Simulation summary

CdHgTe2 (space group P3m1, #156); GGA-PBEsol; conventional cell volume 137.8 Å³; number of formula units Z 1
Li2BaPb (space group F-43m, #216); r²SCAN; unit cell volume (Z = 4) 488.2 Å³
CuAgGeS3 (space group Cm, #8); GGA-PBEsol; unit cell volume 236.1 Å³; number of formula units Z 2; volume per atom 19.67 Å³
SnSiGe2 (space group P-4m2, #115); r²SCAN; unit cell volume 99.09 Å³; number of formula units Z 1; volume per atom 24.77 Å³
Ni2AlGeSi2 (space group R3m, #160); r²SCAN; volume of the conventional unit cell (hexagonal axes) 247.0 Å³; number of formula units Z 3
CdZnTe2 (space group P63mc, #186); Stillinger-Weber (force field); unit cell volume 248.1 Å³; number of formula units Z 2
rock-salt gallium nitride (space group Fm-3m, #225); PET-OMAD-S (machine-learned potential); cell volume V (8 atoms) 75.29 Å³
ScZrIn (space group I4mm); N12; conventional cell volume 133.8 Å³; number of formula units Z 2
RbScHf2Se6 (space group P-31m); r²SCAN; volume of the unit cell (Z = 1) 323.5 Å³
sodium bismuthate (NaBiO3) (space group C2/m, #12); r2SCAN+rVV10; cell volume V 592.4 Å³; number of atoms in the cell 40
La3FeNiAu2 (space group Cm, #8); r²SCAN (remark: not the ground state); unit cell volume (14 atoms) 344.4 Å³
SrTh2GeBiSb (space group P3m1, #156); r2SCAN+rVV10; cell volume V 196.9 Å³; number of atoms in the cell 6
Na3LiH4Se4 (space group P1, #1); r²SCAN; cell volume 277.0 Å³; number of formula units Z 1; volume per atom 23.08 Å³
LaMg2Ag (space group Cmcm, #63); r²SCAN; volume of the conventional unit cell (16 atoms) 405.3 Å³; volume per atom 25.33 Å³
Be4Sn4P4Bi3Sb (space group P1, #1); r²SCAN; cell volume (16 atoms) 391.2 Å³
InGaO3 (space group I4/mcm); GGA-PBEsol; unit-cell volume 216.5 Å³; number of atoms in the cell 20
BaZnPH (space group P4/nmm, #129); r²SCAN; unit cell volume (Z = 2) 161.6 Å³
NdNi2Al3 (space group P6/mmm, #191); r²SCAN; unit cell volume 97.98 Å³; number of atoms in the cell 6
Ca3Pt3Si (space group C2/m, #12); r²SCAN; cell volume (28 atoms) 605.6 Å³; volume per atom 21.63 Å³
Y3AlHf2N4 (space group Cm); BEEF-vdW; unit cell volume (Z = 2) 312.6 Å³
La3PrSi4O5N6 (space group P213, #198); r²SCAN; volume of the unit cell (76 atoms) 1090 Å³; volume per atom 14.34 Å³
LaSc3 (space group P-6m2, #187); SevenNet-l3i5 (machine-learned potential); cell volume 108.8 Å³; number of atoms in the cell 4
Mg5HgS4Te2 (space group P3m1); GGA-PBEsol; unit cell volume (12 atoms) 315.3 Å³; volume per atom 26.28 Å³
Ti2CoIrGe2 (space group Pmc21, #26); HSE; unit cell volume 171.3 Å³; number of atoms in the cell 12; volume per atom 14.28 Å³
Pb2HfNbSe6 (space group P4/mmm, #123); GGA-PBEsol; conventional cell volume (10 atoms) 263.0 Å³; volume per atom 26.30 Å³
ilmenite-type MgGeO3 (space group R-3); optB86b-vdW; unit cell volume (hexagonal axes, 30 atoms) 296.7 Å³
HgPd2Te3 (space group P-3m1, #164); r2SCAN+rVV10; volume of the conventional unit cell 293.6 Å³; number of formula units Z 2
IrPdSi2 (space group P21/m); r²SCAN; unit cell volume (8 atoms) 117.0 Å³
Li2In (space group I4/mmm, #139); optB88-vdW; unit-cell volume (Z = 2) 113.5 Å³
Th2IrCl2 (space group C2/m, #12); r2SCAN+rVV10; unit cell volume (10 atoms) 281.9 Å³
TiNb4Te8 (space group P63/mmc, #194); r²SCAN; cell volume (26 atoms) 679.9 Å³
MgZr5 (space group P4/mmm); r²SCAN; unit cell volume (6 atoms) 139.1 Å³; volume per atom 23.19 Å³